Computed values

We ran DFT (r2SCAN) on GdRuO4 (gadolinium ruthenium oxide) [C2/c] (at 300 K) and found that its frequency below which heat is carried in 100 nm grains (50%) is 82 cm-1 and its frequency below which heat is carried in 100 nm grains (90%) is 366 cm-1.
When Co2MnSe4 (cobalt manganese selenide) [C2/m] is calculated with DFT (r2SCAN), the rms displacement at 298 K (Co, a) is 0.084 Å, the rms displacement at 298 K (Co, b) is 0.074 Å, the rms displacement at 298 K (Co, c) is 0.071 Å, the rms displacement at 298 K (Mn, a) is 0.093 Å, the rms displacement at 298 K (Mn, b) is 0.100 Å and the rms displacement at 298 K (Mn, c) is 0.102 Å.
When CaAgSeF [P4/nmm] is calculated with r2SCAN + SOC, the undoped Seebeck coefficient with scattering by density of states (900 K) is -817 μV/K.
We ran r2SCAN + SOC on CrRu2 [C2/m] and found that its magnetic anisotropy constant is 1.34 MJ/m³ and its magnetic anisotropy energy is 0.33 meV per magnetic atom.
When Tl2CuI3 (thallium copper iodide) [Pnnm] is calculated with r2SCAN+rVV10, the field gradient Vzz (Tl) is 2.76 ×10²¹ V/m², the field gradient's asymmetry (Tl) is 0.75, the field gradient Vzz (Cu) is -1.98 ×10²¹ V/m², the field gradient's asymmetry (Cu) is 0.45, the quadrupole coupling size (Cu) is 10.5 MHz and the highest NQR line (Cu) is 5.45 MHz.
When SbTeI [C2/m] is calculated with r2SCAN+rVV10, the mean phonon frequency (Sb) is 99 cm-1, the mean phonon frequency (Te) is 103 cm-1 and the mean phonon frequency (I) is 66 cm-1.
When Pm-3m TmMg(110) on I4/m Nb21S8(110) is calculated with r2SCAN+rVV10, the work of separation is 2.82 J/m², the shortest distance across is 2.85 Å and the contact potential is 0.09 eV.
We ran r2SCAN with HSE06 band edges on a Ge vacancy defect (VGe) in GeSi3 [P-4m2] and found that its zero phonon line (hole capture at charge -1) is 0.71 eV, its relaxation energy (hole capture at charge -1) is 0.18 eV, its mean phonon energy (hole capture at charge -1) is 24 meV, its lower bound on the Huang Rhys factor (hole capture at charge -1) is 7.5, its classical barrier to nonradiative capture (hole capture at charge -1) is 0.39 eV and its emission peak if radiative (hole capture at charge -1) is 0.53 eV.
We ran DFT (r2SCAN) on Li2CaMg2Si2 [R-3m] and found that its energy of formation is -0.36 eV per atom.
We ran r2SCAN+rVV10 on C16H8N4O4 [P-1] and found that its mean Bader basin volume (C) is 8.5 Å³, its mean Bader basin volume (H) is 4.6 Å³, its mean Bader basin volume (O) is 16.5 Å³ and its mean Bader basin volume (N) is 14.6 Å³.
When the Au-In-Bi compound Au2InBi2 [P21/m] (+0.8% biaxial strain in the (100) plane) is calculated with DFT-PBEsol, the lattice constant a is 5.741 Å, the lattice constant b is 4.551 Å, the lattice constant c is 9.882 Å, the density is 11.92 g/cm³, the mean distance to the nearest neighbour is 2.828 Å and the shortest distance from Au to its first shell of neighbours is 2.779 Å.
We ran r2SCAN+rVV10 on Y6RuCl10 [P-1] and found that its energy of formation is -2.20 eV per atom.
We ran DFT (r2SCAN) on a neutral Pd antisite on the Ag site (PdAg) in Pt-Pd-Ag-Al compound PtPdAgAl [P4mm] (32-atom cell, from the pure elements) and found that its defect formation energy is 0.04 eV.
We ran r2SCAN + SOC on electrons as charge carriers in O8SiSn6 [F-43m] and found that its Seebeck coefficient at 300 K (doping 1e+18 per cm³) is -519 μV/K, its Seebeck coefficient at 300 K (doping 1e+19 per cm³) is -323 μV/K, its Seebeck coefficient at 300 K (doping 1e+20 per cm³) is -143 μV/K and its Seebeck coefficient at 300 K (doping 1e+21 per cm³) is -38 μV/K.
When crystalline HfZr in contact with amorphous Al2O3, with 4.5 interfacial O atoms per nm² is calculated with DFT (r2SCAN) (remark: a learned potential made the glass; this method failed its lab check), the effective work function is 3.411 eV.
We ran DFT (r2SCAN) on Ba4HfO6 (barium hafnium oxide) [R-3c] and found that its electronic permittivity is 4.01, its ionic permittivity is 20.6, its refractive index is 2.00, its birefringence is 0.051, its reflectance below the gap is 0.112 and its electronic polarisability is 24.1 Å³ per formula unit.
We ran r2SCAN + SOC on NaZnInF4 [P21/m] and found that its valence spin splitting is 0.00 meV, its valence spin splitting coefficient α is 0.00 eV Å, its conduction spin splitting is 0.00 meV and its conduction spin splitting coefficient α is 0.00 eV Å.
When Pnma YCrO3(100) on Fm-3m K2S(110) is calculated with r2SCAN+rVV10, the work of separation is 1.10 J/m², the shortest distance across is 2.52 Å and the interface dipole is 1.73 eV.
We ran ensemble Monte Carlo (on r2SCAN's valleys corrected by HSE06) on beta-trisilicon tetranitride (bands: hse06, direction: fastest, kelvin: 600, field: 100, length: 50) and found that its maximum drift velocity of electrons at 600 K is 1.56 10⁷ cm/s, its field at which electrons reach 90% of their maximum velocity at 600 K is 300 kV/cm, its fall of the electrons' velocity between the field of its maximum and twice that field at 600 K is 8 %, its drift velocity of electrons at 100 kV/cm and 600 K is 0.72 10⁷ cm/s, its mean energy of electrons at 100 kV/cm and 600 K is 0.102 eV and its mean velocity of electrons over their first 50 nm at 100 kV/cm and 600 K is 0.69 10⁷ cm/s.
When the (110) surface of TbCrO4 [I41/amd] (ending in 2 O over TbCr, pattern: 1 of 2 that end so) is calculated with DFT (r2SCAN), the surface energy is 0.81 J/m².
When Ca2CrZrO6 [P21/c] is calculated with r2SCAN+U, the electron density of states mass is 5.7 m_e, the effective density of conduction states at 300 K is 3.4e+20 per cm³, the distance to the next conduction band of its spin is 0.00 eV, the distance to the conduction bottom of the other spin is 1.38 eV, the hole mass is 5.3 m_e and the hole density of states mass is 8.1 m_e.
When Mg on In's site in wurtzite InP [P63mc] is calculated with r2SCAN+rVV10 with HSE06 band edges, the transition level above valence band (0/-1) is 0.06 eV and the transition level below conduction band (0/-1) is 1.42 eV. Experiment gives InP (F-43m) a defect level above the valence band of 41 meV (for Mg, shallow acceptor) and a defect level above the valence band of 41 meV (for Mg, shallow acceptor, cation site).
We ran DFT (r2SCAN) on double perovskite Ca2GaNbO6 (at 600 K) and found that its lattice thermal conductivity is 3.2 W/(m K), its isotopically pure lattice thermal conductivity is 3.2 W/(m K), its lattice thermal conductivity in 100 nm grains is 2.9 W/(m K), its lattice thermal diffusivity is 0.96 mm²/s, its isochoric heat capacity is 3.37 MJ/(m³ K) and its heat capacity weighted anharmonic linewidth percent of frequency is 5.4.
When the Ca-Ni-Pd compound Ca3NiPd [P21/m] is calculated with DFT (r2SCAN), the width of hyperbolic range is 0.00 eV and the mean interband ε2 from 800 to 2500 nm is 35.